{"compound": "Zn3TeS2", "space_group": "#9", "method": "r2SCAN with spin–orbit coupling", "spin-orbit split-off energy [eV]": 0.40, "valence-band spin splitting [meV]": 3, "valence-band spin-splitting strength αv [eV Å]": 0.14, "conduction-band spin splitting [meV]": 0.00}
{"compound": "MoVCaO6", "space_group": "#9", "method": "r2SCAN+U shifted to the HSE06 gap", "static index of refraction (electronic only)": 2.17, "electronic part of the relative permittivity (εel)": 4.69, "refractive index at 589 nm": 2.27, "long-wavelength refractive-index anisotropy": 0.297, "589 nm birefringence": 0.355, "direct absorption onset at α = 1 μm⁻¹ [eV]": 2.69}
{"compound": "Y2ScMgC", "space_group": "P4/mmm", "method": "DFT (r2SCAN)", "magnesium electric field gradient (Vzz) [×10²¹ V/m²]": 1.05, "ηQ(Mg)": 0.00, "magnitude of the Mg quadrupole coupling constant [MHz]": 5.07, "highest nuclear quadrupole resonance frequency of magnesium [MHz]": 1.52, "carbon electric field gradient (Vzz) [×10²¹ V/m²]": -0.77, "ηQ(C)": 0.00}
{"compound": "sodium thiophosphate (Na3PS4)", "space_group": "#217", "method": "DFT (r2SCAN)", "powder SHG coefficient [pm/V]": 8.38, "maximum SHG coefficient d for parallel pump and harmonic polarizations [pm/V]": 11.4, "refr. index": 1.978, "Miller δ [pm/V]": 0.340}
{"compound": "CBrN", "space_group": "#44", "method": "HSE06+BSE", "binding energy of the first direct exciton [eV]": 2.790, "optical gap (lowest bright exciton) [eV]": 5.466, "RI at 589 nm (incl. excitons)": 1.757}
{"compound": "cadmium selenide (CdSe)", "space_group": "#176", "method": "r2SCAN+rVV10", "hull distance [meV atom⁻¹]": 130, "E_coh [eV atom⁻¹]": 2.61, "D_calc [g/cc]": 4.57, "expt.": "CdSe (P63mc): cohesive energy 2.46 eV per atom (Born-Haber cycle); CdSe (wurtzite, P63mc): density 5.6738 g/cm³ (298 K, X-ray density)"}
{"compound": "InMnSrCl5", "space_group": "#15", "method": "r2SCAN+U+rVV10", "magnetic moment per atom [μB/atom]": 0.00}
{"compound": "Tl2Mn2TiSe4", "space_group": "C2/m", "method": "DFT (r2SCAN)", "hull distance [meV atom⁻¹]": 31, "E_coh [eV atom⁻¹]": 3.68, "D_calc [g/cc]": 6.69, "formation enthalpy with spin-orbit coupling [eV atom⁻¹]": -0.827}